First-principles data

Q: What does rVV10 give for WMo2S2Se4 [Cm] (+2.4% uniaxial strain along [010], other dimensions held) (remark: without LO-TO splitting)?
A: The highest phonon wavenumber at q = 0 (without LO–TO splitting) is 378 1/cm.

Q: What does r2SCAN+rVV10 give for ScZrSb2 [P4/mmm]?
A: The heat of formation is -0.93 eV per atom.

Q: What does r2SCAN with HSE06 band edges give for an O vacancy in Hf2 N2 O1 [P1, no. 1] (site at 0.56 0.03 0.78, multiplicity 1, Wyckoff letter a) (remark: further charges may be stable)?
A: The 0–0 transition energy for hole capture starting from charge state +1 is 1.63 eV, the relaxation energy for hole capture in charge state +1 is 0.72 eV, the average phonon energy ⟨ħω⟩ for hole trapping at a defect of charge +1 is 46 meV, the lower-bound Huang-Rhys factor for capture of a hole by the defect with charge +1 is 15.7, the classical barrier ΔEb for non-radiative hole capture in the +1 charge state is 0.29 eV and the PL band maximum ħω_max for radiative capture of a VBM hole in charge state +1 is 0.92 eV.

Q: What does r2SCAN, intrinsic part, bands filled at 300 K give for ε-Ti₂N?
A: The spin Hall conductivity σSH from the r2SCAN meta-GGA is -97 ħ/e S/cm and the σSH (r2SCAN, spin ∥ spin current) is 11 ħ/e S/cm.

Task: estimate the r2SCAN+rVV10 result for As1 Ba1 S3 [P2₁/c, no. 14].
Answer: Ba-site Vzz -4.72 ×10²¹ V/m², EFG asymmetry parameter η at the Ba site 0.18, Ba NQCC (absolute value) 27.0 MHz, highest Ba NQR frequency 13.5 MHz, As-site Vzz 1.27 ×10²¹ V/m² and EFG asymmetry parameter η at the As site 0.41

Task: estimate the GGA-PBEsol result for BaZn2GaSi [I4mm].
Answer: V/N 20.3 Å³ per atom

Q: What does r2SCAN+rVV10 with HSE06 band edges give for the Cs₂PtCl₆(111) [Fm-3m]/Cs₂SnCl₆(111) [Fm-3m] interface?
A: The valence band discontinuity ΔEv (positive if higher in the film) is 0.435 eV and the conduction band discontinuity ΔEc (positive if higher in the film) is -0.330 eV.

Task: estimate the r2SCAN+U shifted to the HSE06 gap result for Ni5 O8 [R-3m, no. 166].
Answer: long-wavelength limit of the optical refractive index n∞ 2.72, electronic contribution to the dielectric constant 7.39, real part of the complex refractive index at 589 nm 3.14, long-wavelength refractive-index anisotropy 0.392, birefringence Δn at 589 nm 0.542 and direct absorption edge (α = 1 μm⁻¹) 2.30 eV